Computed values

r²SCAN predicts that CSi7 (space group Pmm2) has a cell volume V of 138.4 Å³, a number of atoms in the cell of 8 and a volume per atom of 17.30 Å³. PET-OMAD-S+D3(BJ) (machine-learned potential) predicts that Sb3GaSe4Te2 (space group Cm) (remark: doubtful: this method may have relaxed the cell to another structure than the given one) has a unit cell volume (Z = 2) of 499.9 Å³. HSE06 gives the bismuth sulfide Bi2S3 (space group R-3c) a cell volume (hexagonal axes, Z = 6) of 837.1 Å³. r²SCAN predicts that 3R-AlCuO2 has a cell volume (hexagonal axes, 12 atoms) of 118.7 Å³. PET-OMat-S (machine-learned potential) predicts that HfMg4GeO8 (space group F-43m) has a unit cell volume (56 atoms) of 621.4 Å³. r²SCAN gives Pb4NaB3N6 (space group Im-3m) a volume of the unit cell of 433.7 Å³, a number of atoms in the cell of 28 and a volume per atom of 15.49 Å³. GGA-PBEsol gives CaHN (space group Pnma) a volume of the unit cell (Z = 4) of 132.5 Å³. MACE-MPA-0 (machine-learned potential) gives NbCu3 (space group Fm-3m) a cell volume (Z = 4) of 217.2 Å³. r2SCAN+SOC predicts that the lutetium silver carbide Lu2AgC (space group R-3m) has a volume of the conventional unit cell (hexagonal axes) of 229.7 Å³, a number of atoms in the cell of 12 and a volume per atom of 19.14 Å³. SCAN predicts that intermetallic IrRh (space group P4/mmm) has a unit cell volume of 27.07 Å³ and a number of formula units Z of 1. LDA gives intermetallic MgPtAgIn (space group F-43m) a cell volume V (Z = 4) of 267.9 Å³. HSE06 gives intermetallic MnFePdNi5 (space group Amm2) a cell volume V of 192.5 Å³ and a number of atoms in the cell of 16. r²SCAN gives intermetallic Zr2VNi9 (space group P4/mmm) a unit cell volume (12 atoms) of 146.8 Å³. GGA-PBEsol gives BSbO4 (space group I4_1/amd) a volume of the conventional unit cell of 217.8 Å³, a number of atoms in the cell of 24 and a volume per atom of 9.076 Å³. HSE06 gives Sc2V2O7 (space group Fd-3m) a volume of the conventional unit cell of 902.9 Å³ and a number of formula units Z of 8. MACE-MPA-0+D3(BJ) (machine-learned potential) predicts that AlB3N4 (space group P-6m2) has a unit-cell volume (Z = 1) of 84.50 Å³ and a volume per atom of 10.56 Å³. MACE-MPA-0 (machine-learned potential) gives MgCdZn2O4 (space group P1) a unit cell volume of 336.7 Å³ and a number of formula units Z of 3. HSE06 predicts that the calcium nitride CaN (space group R-3m) has a cell volume (hexagonal axes) of 94.02 Å³, a number of formula units Z of 3 and a volume per atom of 15.67 Å³. r²SCAN gives YSi2N3 (space group Pnma) a unit cell volume of 644.2 Å³ and a number of formula units Z of 8. GGA-PBEsol gives the cesium tantalum oxide CsTaO3 (space group Pm-3m) a unit cell volume of 68.55 Å³ and a number of atoms in the cell of 5. GGA-PBEsol predicts that the indium aluminum gallium phosphide In3AlGa2P6 (space group Cm) has a unit cell volume (24 atoms) of 544.4 Å³ and a volume per atom of 22.68 Å³. GGA-PBEsol gives Al2PAs (space group R-3m) a volume of the conventional unit cell (hexagonal axes) of 537.1 Å³ and a number of formula units Z of 6. vdW-DF-C09 gives the zirconium vanadium carbide ZrV3C4 (space group Pmm2) a unit cell volume of 98.36 Å³ and a number of formula units Z of 1. r2SCAN+rVV10 predicts that Au2ZrAsP (space group Pm) has a unit-cell volume (80 atoms) of 1554 Å³. HSE06 predicts that Y5C (space group C2/m) has a unit cell volume of 341.3 Å³, a number of formula units Z of 2 and a volume per atom of 28.44 Å³. r²SCAN predicts that the zirconium germanide ZrGe2 (space group P4/nmm) has a cell volume V (6 atoms) of 114.6 Å³ and a volume per atom of 19.09 Å³. r²SCAN predicts that the tantalum gallium carbide Ta3GaC2 (space group P6_3/mmc) has a volume of the conventional unit cell of 157.3 Å³ and a number of atoms in the cell of 12. GGA-PBE gives NbTaNaKO6 (space group Pmmm) a cell volume V of 128.2 Å³ and a number of formula units Z of 1. PET-OMat-S (machine-learned potential) gives the hafnium zirconium molybdenum oxide HfZr2MoO8 (space group P-4m2) a cell volume V (12 atoms) of 133.4 Å³. rSCAN gives the palladium telluride PdTe (space group Fm-3m) a cell volume V (8 atoms) of 173.1 Å³. PET-MAD-S 1.6 (machine-learned potential) predicts that RbK2Cu3As2 (space group R-3m) has a unit cell volume (hexagonal axes) of 602.0 Å³, a number of formula units Z of 3 and a volume per atom of 25.08 Å³. GGA-PBEsol gives BaMnSO (space group P21/m) a unit cell volume (Z = 2) of 151.7 Å³ and a volume per atom of 18.97 Å³.